Calculations on As2Se2Te (C2/m) with AMSET without the carriers' screening of phonons (r2SCAN's bands fitted to HSE06's, with spin-orbit coupling) yield a hole mobility at 600 K (AMSET) of 10 cm2/V·s, a maximum p-type power factor at 600 K from AMSET of 9.7 μW/(cm K²), a p-type Seebeck coefficient S (10¹⁹ cm⁻³, 600 K, AMSET) of 413 uV/K, a figure of merit zT at 600 K and optimal hole doping, using an assumed value of κl of 0.39, a hole drift mobility along the second-best axis at T = 600 K from AMSET of 9 cm2/V·s and a polar optical phonon scattering rate of holes in the pure crystal at 600 K of 196.4 per ps.
With DFT-r2SCAN, we obtain for L12 MnPt3 (Pm-3m) a heat of formation of -0.5 eV per atom.
Calculations on YPoI (Pmmn) with r2SCAN+rVV10 shifted to the HSE06 gap yield a long-wavelength refractive index of 2.59, a high-frequency relative permittivity of 6.72, a refractive index at 589 nm of 2.99, a birefringence Δn at long wavelengths of 0.304, a birefringence at 589 nm of 0.629 and an energy at which direct absorption first reaches 1 per micrometre of 2.42 eV.
Calculations on MgZr(PO4)2·4H2O (P-1) with DFT-r2SCAN yield a shear modulus of 30.7 GPa, a tensile modulus of 74.9 GPa, a Poisson's ratio (μ) of 0.22, a D_calc of 2.66 g/cm^3, a modulus of hydrostatic compression of 42.0 GPa and an A^U of 0.93.
With PBEsol+DMFT, we obtain for F6MoNaTl2 (Fm-3m) (-1% biaxial strain in the (111) plane) a largest long-lived d-shell local moment in the paramagnetic state of 2.857 μB and a largest instantaneous d-shell magnetic moment of 2.954 μB.
Calculations on La3Pd4 (R-3) with DFT-r2SCAN yield a ħω_p of 2.48 eV, an rms electron group velocity at EF of 3.01 ×10⁵ m/s, a figure of merit ρ0λ of 26.0 ×10⁻¹⁶ Ω m², a plasma frequency along the direction where it is lowest of 2.04 eV, a largest principal value of ωp of 3.19 eV and a resistivity scaling figure of merit ρλ for the best axis of 16.9 ×10⁻¹⁶ Ω m².
With DFT-r2SCAN, we obtain for V3Ni7 (C2/m) a vanadium 3d density of states at the Fermi energy per eV per vanadium atom of 0.96 and a nickel 3d density of states at the Fermi energy per eV per nickel atom of 0.42.
Calculations on Ca2BiH (P4/nmm) with DFT-r2SCAN yield an electron effective mass m* of 0.49 m₀.